non-crystalline Ge29Si21Te27Se23
functional: r²SCAN with HSE06's shift
remark: a learned potential made the glass
refractive index at a wavelength of 1550 nm: 3.442

non-crystalline Ge22Te15S63
functional: r²SCAN with HSE06's shift
remark: a learned potential made the glass
refractive index at a wavelength of 1550 nm: 2.315

non-crystalline Ge39Te32Se29
functional: r²SCAN with HSE06's shift
remark: a learned potential made the glass
refractive index at a wavelength of 1550 nm: 3.470

non-crystalline As24Te23Se53
functional: r²SCAN with HSE06's shift
remark: a learned potential made the glass
refractive index at a wavelength of 1550 nm: 3.432

amorphous As17Ge6Se56Te21
functional: r²SCAN with HSE06's shift
remark: a learned potential made the glass
refractive index at a wavelength of 1550 nm: 3.102

non-crystalline Ge16Te84
functional: r²SCAN with HSE06's shift
remark: a learned potential made the glass
refractive index at a wavelength of 1550 nm: 4.451

non-crystalline Si13Sb7Te80
functional: r²SCAN with HSE06's shift
remark: a learned potential made the glass
refractive index at a wavelength of 1550 nm: 4.272

non-crystalline Si20Te80 (at.%)
functional: r²SCAN with HSE06's shift
remark: a learned potential made the glass
refractive index at a wavelength of 1550 nm: 3.607

non-crystalline Ge50Te21Se29
functional: r²SCAN with HSE06's shift
remark: a learned potential made the glass
refractive index at a wavelength of 1550 nm: 4.111

non-crystalline Ge41Se59
functional: r²SCAN with HSE06's shift
remark: a learned potential made the glass
refractive index at a wavelength of 1550 nm: 2.873